Calculated properties

MACE-MPA-0 (machine-learned potential) predicts that the (001) surface of monoclinic Ge2Si [P21] (11.7-Å-thick slab passivated with hydrogen) has an E_surf with the bulk solid and H2 molecules as reference states of 0.217 J m⁻².